First-principles data

crystal, space group, functional, remark, result
RbBaTiTaO6, P63/mmc, r²SCAN, -, volume of the unit cell 542.8 Å³; number of formula units Z 4; volume per atom 13.57 Å³
MgSc2GeO6, "R3, rhombohedral", MS0, -, "unit-cell volume (hexagonal axes, Z = 3) 321.2 Å³"
AlVO3, "R-3, rhombohedral", r²SCAN, -, volume of the unit cell (hexagonal axes) 276.9 Å³; number of formula units Z 6
Mo2H, "C2/m, monoclinic", PBEsol, -, volume of the unit cell (Z = 2) 65.91 Å³
RbCaSb, "P4/nmm, tetragonal", PBEsol+D3, -, conventional cell volume (Z = 2) 234.5 Å³; volume per atom 39.09 Å³
Pb3STe2, Cmcm, PET-OMat-S (machine-learned potential), -, volume of the conventional unit cell 786.7 Å³; number of formula units Z 4
Pt2Al3, "P-3m1, trigonal", PBE, -, volume of the unit cell 81.45 Å³; number of atoms in the cell 5
RuSiI, "P4/nmm, tetragonal", optB86b-vdW, -, unit cell volume 162.6 Å³; number of formula units Z 2
grumiplucite (Bi2HgS4), "C2/m, monoclinic", r2SCAN+rVV10, -, volume of the conventional unit cell 709.5 Å³; number of atoms in the cell 28
Ru2PtCuAl2, "P4/mmm, tetragonal", PBEsol, -, conventional cell volume 79.59 Å³; number of atoms in the cell 6
InGa2As3, Cm, PBEsol, -, unit cell volume (12 atoms) 294.5 Å³
MoZrTiN3, "I4mm, tetragonal", SevenNet-0 (machine-learned potential), -, unit-cell volume (12 atoms) 128.9 Å³
CaMn2Ge2, "I4/mmm, tetragonal", MACE-MPA-0 (machine-learned potential), -, unit-cell volume (10 atoms) 175.1 Å³
Pd4GeSi, "C2/m, monoclinic", MACE-MPA-0 (machine-learned potential), doubtful, volume of the unit cell 195.4 Å³; number of atoms in the cell 12
RbLaS2, R-3m, PET-OMAD-S (machine-learned potential), -, conventional cell volume (hexagonal axes) 357.0 Å³; number of atoms in the cell 12; volume per atom 29.75 Å³
Pt4AgTi5, "Pmmm, orthorhombic", MACE-MPA-0 (machine-learned potential), -, unit cell volume (Z = 1) 159.0 Å³
Tm3AlO6, R-3, r²SCAN, -, unit cell volume (hexagonal axes) 745.8 Å³; number of formula units Z 6; volume per atom 12.43 Å³
RuMo, "P-3m1, trigonal", PBEsol, -, cell volume (Z = 2) 57.64 Å³
ditantalum pentoxide (Ta2O5), "Pbam, orthorhombic", PBE, -, cell volume 246.6 Å³; number of atoms in the cell 14
RaSrSe2, R-3m, PBEsol, -, cell volume (hexagonal axes) 406.7 Å³; number of atoms in the cell 12
V2CSi, R-3m, PET-OMAD-S (machine-learned potential), -, "cell volume (hexagonal axes, 12 atoms) 134.4 Å³"
K2Li2PaS4, C2/m, r²SCAN, -, unit-cell volume (Z = 2) 428.2 Å³
Y6SnBi2Te3, C2/m, r2SCAN+rVV10, -, volume of the unit cell 720.0 Å³; number of atoms in the cell 24
Pt4Se3Cl2, P-3m1, r2SCAN+rVV10, -, volume of the conventional unit cell (Z = 2) 364.1 Å³; volume per atom 20.23 Å³